Calculated properties

iron palladium (P6$_3$/mmc) by SevenNet-l3i5 (machine-learned potential) → volume of the unit cell 56.41 Å³, number of formula units Z 2
C$_2$Pb$_3$Si (P3m1) by rVV10 → unit cell volume 129.3 Å³, number of formula units Z 1, volume per atom 21.54 Å³